Computed values

W3O8 in Pbam by r2SCAN+U -> states at the Fermi level per eV per atom of its element (W 5d) 0.18, states at the Fermi level per eV per atom of its element (O 2p) 0.024
Sc2Ni2Si in Immm by r2SCAN -> reflectance (450 nm) 49 %, reflectance (550 nm) 45 %, reflectance (633 nm) 52 %, reflectance (650 nm) 53 %